First-principles data

With r2SCAN, we obtain for tetragonal KTlH2Cl4 in I422, No. 97 a distance to the next valence band of 0.96 eV. With r2SCAN, we obtain for tetragonal BeAl2Se4 in I-4, No. 82 a distance to the next valence band of 0.00 eV. Calculations on orthorhombic LiPbPO4 in Pna21, No. 33 with r2SCAN yield a distance to the next valence band of 0.00 eV. With r2SCAN, we obtain for La2O2(SO4) in I-42m a distance to the next valence band of 0.05 eV. Calculations on tetragonal Rb3BeH5 in I4/mcm, No. 140 with r2SCAN yield a distance to the next valence band of 1.01 eV. Calculations on monoclinic YAlSe3 in Pm, No. 6 with r2SCAN+rVV10 yield a distance to the next valence band of 0.27 eV. Calculations on cubic In3Sb5O12 in I-43m, No. 217 with r2SCAN yield a distance to the next valence band of 0.00 eV. Calculations on triclinic PbInF4 in P-1, No. 2 with r2SCAN yield a distance to the next valence band of 1.66 eV.